1. rhombohedral Ag6 Sn1 in R-3m, no. 166: DFT-PBEsol unit cell volume (hexagonal axes) 368.9 Å³, number of atoms in the cell 21, volume per atom 17.57 Å³
2. monoclinic Hf3 In2 O9 in C2, no. 5: DFT-r2SCAN unit cell volume (Z = 2) 333.5 Å³
3. tetragonal ordered TiIn0.5Ga0.5 in P4/mmm, no. 123: PET-OMAD-S (machine-learned potential) unit cell volume 67.13 Å³, number of atoms in the cell 4
4. Os3IrSi4 in R3: DFT-r2SCAN unit cell volume (hexagonal axes) 325.9 Å³, number of formula units Z 3
5. trigonal Ag1 Au1 O2 Pt1 in P-3m1, no. 164: DFT-r2SCAN unit cell volume (Z = 2) 151.3 Å³
6. Th2MnSi5 in Amm2: DFT-r2SCAN unit cell volume (16 atoms) 294.2 Å³
7. rhombohedral calcium cyanamide in R-3m, no. 166: DFT-PBE unit cell volume (hexagonal axes) 178.4 Å³, number of atoms in the cell 12
8. monoclinic Ga7 Nb8 O32 Sc1 in Cm, no. 8: r2SCANh unit cell volume (Z = 2) 1199 Å³, volume per atom 12.49 Å³
9. trigonal F6 Sr1 Zn2 in P-31m, no. 162: DFT-PBEsol unit cell volume (9 atoms) 127.5 Å³
10. tetragonal Co2 Ge2 Sm1 in I4/mmm, no. 139: DFT-PBE unit cell volume 163.2 Å³, number of formula units Z 2
11. monoclinic Cd2 S3 Zn1 in Cm, no. 8: DFT (LDA) unit cell volume 262.0 Å³, number of atoms in the cell 12
12. orthorhombic Hg2 Mg1 S1 Se2 in Cmc2_1, no. 36: r2SCAN+D3(BJ)-ATM unit cell volume (24 atoms) 642.5 Å³, volume per atom 26.77 Å³
13. trigonal ordered GaSb0.75As0.25 in P3m1, no. 156: DFT-PBEsol unit cell volume (8 atoms) 216.3 Å³, volume per atom 27.03 Å³
14. tetragonal B1 Fe1 Y1 in P4/nmm, no. 129: DFT-r2SCAN (remark: doubtful: it relaxed to a cell whose proportions differ from the given one's by over 8%) unit cell volume 95.41 Å³, number of atoms in the cell 6
15. trigonal As2 Br1 Cl1 Hg2 Zn2 in P3m1, no. 156: PET-OMAD-S (machine-learned potential) unit cell volume 209.4 Å³, number of formula units Z 1
16. orthorhombic Ba5 Ge2 Te2 in Cmce, no. 64: r2SCAN+rVV10 unit cell volume (Z = 4) 1372 Å³
17. orthorhombic B1 Cs1 F2 H2 in Imm2, no. 44: DFT-PBEsol unit cell volume (12 atoms) 203.5 Å³
18. tetragonal Cd1 Hg2 Te3 in I-4m2, no. 119: PET-OMAD-S (machine-learned potential) unit cell volume 414.2 Å³, number of formula units Z 2
19. hexagonal Cu1 Ru1 in P-6m2, no. 187: PET-OMat-S (machine-learned potential) unit cell volume 26.13 Å³, number of atoms in the cell 2
20. monoclinic Hf6 N5 in C2/m, no. 12: DFT-PBEsol unit cell volume (Z = 2) 273.0 Å³, volume per atom 12.41 Å³
21. Zr2TaNb5O12 in P1: DFT-PBEsol unit cell volume 276.2 Å³, number of formula units Z 1, volume per atom 13.81 Å³
22. C30H41KO6Si in R3m: r2SCAN+rVV10 unit cell volume (hexagonal axes) 2356 Å³, number of atoms in the cell 237
23. rhombohedral Al1 Cr2 Fe1 O6 in R3, no. 146: r2SCAN+U unit cell volume (hexagonal axes, Z = 3) 285.6 Å³, volume per atom 9.520 Å³
24. orthorhombic O10 Ti1 V1 W2 in Pmm2, no. 25: DFT-PBE unit cell volume (Z = 1) 171.9 Å³, volume per atom 12.28 Å³
25. rhombohedral Ge1 Pb4 Se4 Te1 in R3m, no. 160: PET-OMAD-S (machine-learned potential) unit cell volume (hexagonal axes) 837.3 Å³, number of atoms in the cell 30
26. monoclinic Ge1 Sn3 in C2/m, no. 12: DFT-PBEsol unit cell volume 396.9 Å³, number of formula units Z 4
27. monoclinic Ag2 Ge1 Te3 in Cc, no. 9: DFT-r2SCAN unit cell volume 751.0 Å³, number of atoms in the cell 24, volume per atom 31.29 Å³
28. tetragonal potassium azide: DFT-PBEsol unit cell volume 259.1 Å³, number of formula units Z 4
29. zincblende SiGe: DFT-PBEsol unit cell volume 171.7 Å³, number of formula units Z 4
30. CdZn4Se5 in R3m: DFT-PBE unit cell volume (hexagonal axes, 30 atoms) 758.7 Å³
31. orthorhombic aluminum selenide in Pna2_1, no. 33: DFT-PBEsol unit cell volume (Z = 8) 859.2 Å³
32. tetragonal Ga2 Y1 Zn2 in P4/nmm, no. 129: DFT-PBEsol unit cell volume (10 atoms) 175.2 Å³